DFT results

β-SnTe was studied in DFT-LDA, where its volume of the conventional unit cell (Z = 4) equals 246.5 Å³.
rhombohedral HfPtNi₂Al₄ (R3m, rhombohedral) was studied in DFT (r2SCAN), where its volume of the conventional unit cell (hexagonal axes) equals 351.0 Å³ and its number of atoms in the cell equals 24.
tetragonal Co₄Pt₃ (I4/mmm, tetragonal) was studied in MACE-MPA-0 (machine-learned potential), where its volume of the conventional unit cell equals 184.9 Å³, its number of formula units Z equals 2 and its volume per atom equals 13.21 Å³.
Within DFT (r2SCAN), hexagonal Th₂AgAl₃ (P6/mmm, hexagonal) is found to have a volume of the conventional unit cell of 279.7 Å³, a number of atoms in the cell of 12 and a volume per atom of 23.31 Å³.
orthorhombic CoFeB₂ (Amm2, orthorhombic) was studied in hybrid DFT (HSE06) (remark: doubtful), where its volume of the conventional unit cell (8 atoms) equals 64.46 Å³.
Within HSE12s+SOC, Pt4GaSn (P4/mmm) is found to have a volume of the conventional unit cell of 106.1 Å³ and a number of atoms in the cell of 6.
Within DFT (r2SCAN), tetragonal LaZnAl₂Ge (I4mm, tetragonal) is found to have a volume of the conventional unit cell of 198.9 Å³ and a number of formula units Z of 2.
Within DFT (PBEsol), hexagonal CrS (P6₃/mmc, hexagonal) is found to have a volume of the conventional unit cell (4 atoms) of 53.20 Å³.
Within SevenNet-l3i5 (machine-learned potential), HfV3N4 (Pm-3m) is found to have a volume of the conventional unit cell (8 atoms) of 77.35 Å³.
Within r2SCAN+rVV10, Rb3Bi2I6Br3 (P-3m1) is found to have a volume of the conventional unit cell of 601.9 Å³, a number of formula units Z of 1 and a volume per atom of 42.99 Å³.
Ga6P5N (Cm) was studied in DFT (PBEsol), where its volume of the conventional unit cell (Z = 2) equals 443.7 Å³.
Within DFT (PBEsol), orthorhombic CoPtCu (Imm2, orthorhombic) is found to have a volume of the conventional unit cell of 74.68 Å³ and a number of atoms in the cell of 6.
Within r2SCAN+rVV10, triclinic WOCl₃ (P1̄, triclinic) is found to have a volume of the conventional unit cell (Z = 2) of 225.2 Å³ and a volume per atom of 22.52 Å³.
Within DFT (r2SCAN), MgSnF6 (P-31c) is found to have a volume of the conventional unit cell (Z = 2) of 202.2 Å³.
Within PET-OMAD-S (machine-learned potential), orthorhombic GaAl₅P₆ (Pmm2, orthorhombic) is found to have a volume of the conventional unit cell of 244.9 Å³ and a number of atoms in the cell of 12.
Within DFT (r2SCAN), rhombohedral Pb₄SSe₂Te (R3m, rhombohedral) is found to have a volume of the conventional unit cell (hexagonal axes) of 719.7 Å³ and a number of atoms in the cell of 24.
Within PET-MAD-S 1.6 (machine-learned potential), Pd8Al2Sb (C2/m) is found to have a volume of the conventional unit cell of 336.3 Å³ and a number of atoms in the cell of 22.
Hf2RuGe2 (P4/mbm) was studied in DFT (r2SCAN), where its volume of the conventional unit cell (10 atoms) equals 170.1 Å³.
PdSn4 (Ccce) was studied in DFT (r2SCAN), where its volume of the conventional unit cell (Z = 4) equals 482.8 Å³.
Within GFN1-xTB (tight binding), cubic VN (F4̄3m, cubic) is found to have a volume of the conventional unit cell of 76.13 Å³ and a number of atoms in the cell of 8.
monoclinic Pb₃SnS₄ (C2/m, monoclinic) was studied in DFT-LDA, where its volume of the conventional unit cell (16 atoms) equals 392.9 Å³ and its volume per atom equals 24.56 Å³.
Within hybrid DFT (HSE06), orthorhombic P₂O₃ (Cmc2₁, orthorhombic) (remark: doubtful: it relaxed to a cell whose proportions differ from the given one's by over 8%) is found to have a volume of the conventional unit cell (20 atoms) of 370.9 Å³.
Within DFT (r2SCAN), tetragonal NaTlPb₂ (P4/mmm, tetragonal) is found to have a volume of the conventional unit cell (Z = 1) of 115.5 Å³.
1T-PtS₂ (P3̄m1, trigonal) was studied in r2SCAN+rVV10, where its volume of the conventional unit cell equals 56.04 Å³ and its number of formula units Z equals 1.
Within PET-OMat-S (machine-learned potential), rock-salt AlSb (Fm3̄m, cubic) is found to have a volume of the conventional unit cell (Z = 4) of 190.0 Å³.
cubic Mg₃ZnSe₄ (Pm3̄m, cubic) was studied in DFT (PBE), where its volume of the conventional unit cell equals 164.1 Å³ and its number of atoms in the cell equals 8.
trigonal Sr₂Mg₇As₆ (P3̄m1, trigonal) was studied in r2SCAN+rVV10, where its volume of the conventional unit cell equals 352.5 Å³ and its number of atoms in the cell equals 15.
tetragonal NaGaSi (P4/nmm, tetragonal) was studied in WC, where its volume of the conventional unit cell (6 atoms) equals 125.4 Å³ and its volume per atom equals 20.90 Å³.
Within rev-vdW-DF2, rhombohedral SrGe₂Sb₂ (R3̄m, rhombohedral) is found to have a volume of the conventional unit cell (hexagonal axes, Z = 3) of 428.1 Å³.
Within DFT (PBEsol), trigonal Ni₅Pt₃ (P3m1, trigonal) is found to have a volume of the conventional unit cell of 296.9 Å³, a number of formula units Z of 3 and a volume per atom of 12.37 Å³.
β′-MgAg was studied in vdW-DF-C09, where its volume of the conventional unit cell (2 atoms) equals 35.61 Å³.
Within DFT (r2SCAN), tetragonal NiOsIr₂ (P4/mmm, tetragonal) is found to have a volume of the conventional unit cell (Z = 1) of 53.40 Å³ and a volume per atom of 13.35 Å³.